## RbIrIO6 [P312]
r2SCAN shifted to the HSE06 gap results
refractive index at long wavelengths: 2.13
electronic permittivity: 4.56
refractive index at 589 nm: 2.00
birefringence at long wavelengths: 0.475
birefringence at 589 nm: 0.386
onset of direct absorption at 1 per μm: 1.67 eV

## orthorhombic ZrPd4Pt3 [#71]
DFT-r2SCAN results
absorption of a small sphere in water (400 to 700 nm): 13 μm²/μm³
absorption of a small sphere in water (700 to 1350 nm): 3.3 μm²/μm³

## rhombohedral Tl2CuZnScTe4 [#160], temperature: 300
DFT-r2SCAN results
lattice thermal conductivity along c at 300 K by the Boltzmann equation in r2SCAN: 0.35 W/(m K)

## orthorhombic ZrSeCl [#59]
r2SCAN+rVV10 results
mean Bader basin volume (Zr): 13.7 Å³
mean Bader basin volume (Se): 29.1 Å³
mean Bader basin volume (Cl): 29.2 Å³

## rhombohedral Na4La3CeSe8 [#166]
r2SCAN+rVV10 shifted to the HSE06 gap results
onset of direct absorption at 1 per μm: 4.56 eV
calculated onset above band gap: 1.74 eV
onset of direct absorption at 10 per μm: 4.83 eV
direct absorption at 589 nm: 0.00 per μm
efficiency of an ideal solar cell 0.5 μm thick by direct absorption: 1.9 %

## orthorhombic MgSn2O5 [#63], Fe replacing Sn
r2SCAN with HSE06 band edges results
remark: further charges may be stable
emission width at 300 K (hole capture at charge -1): 0.58 eV

## monoclinic Hf4Ni3Cu [#6]
r2SCAN+rVV10 results
density of states within about 0.4 eV of the Fermi level: 0.630 states/eV per atom

## monoclinic KSeO2F [#11]
DFT-HSE06 results
electronic permittivity: 2.35
refractive index: 1.53
birefringence: 0.103
reflectance below the gap: 0.044
electronic polarisability: 6.79 Å³ per formula unit

## monoclinic MgB2SeS3 [#8]
AFQMC results
cohesive energy: 4.303 eV/atom

## YRuSi3 [I4mm]
DFT-r2SCAN results
electrons per atom (filled shells, Y 4d): 2.1
band centre from the Fermi level (filled shells, Y 4d): -2.97 eV
electrons per atom (filled shells, Ru 4d): 7.7
band centre from the Fermi level (filled shells, Ru 4d): -2.96 eV
electrons per atom (filled shells, Si 3p): 2.7
band centre from the Fermi level (filled shells, Si 3p): -3.92 eV

## YHfRh [Pnma]
DFT-r2SCAN results
interband ε2 (3 eV): 14
interband ε2 (5 eV): 9.3

## monoclinic RhSbP [#14]
DFT-r2SCAN results
elastic constant (C46): -25.8 GPa

## Sn3S4 [C2/m]
AFQMC on cohesion (against r2SCAN+rVV10) results
correction by AFQMC to the cohesive energy: -0.03 eV per atom

## chalcopyrite ZnSiAs2 [#122], (110) slab
DFT-r2SCAN results
surface energy: 0.77 J/m²

## Rb2AuSbS4 [Pbcm]
r2SCAN+rVV10 results
field gradient Vzz (Sb): -8.67 ×10²¹ V/m²
field gradient's asymmetry (Sb): 0.42
quadrupole coupling size (Sb): 114 MHz
highest NQR line (Sb): 33.1 MHz

## wurtzite ZnSe [#186]
G0W0+BSE results
refractive index at 589 nm with excitons: 2.686
experiment: ZnSe (phase not stated): refractive index 2.66 (single crystal, at 550 nm, cubic)